First-principles data

1. La8NiIr3Au4 (R-3m): DFT-r2SCAN energy above the convex hull 52 meV/atom, cohesion energy 5.22 eV atom⁻¹, Fermi-level density of states 0.53 per eV per atom, unenhanced Sommerfeld coefficient γ 20.0 mJ/(mol K²), calculated density 9.47 g/cc, formation energy per atom including spin-orbit coupling -0.748 eV atom⁻¹